First-principles data

| Compound | Space group | Theory | Volume-normalized absorption cross section of a small nanosphere in water (400–700 nm) [μm²/μm³] | Volume-normalized absorption cross section of a small nanosphere in water (700–1350 nm) [μm²/μm³] |
|---|---|---|---|---|
| Ir1 Pd5 Sc6 | Cmmm | r²SCAN | 29 | 6.4 |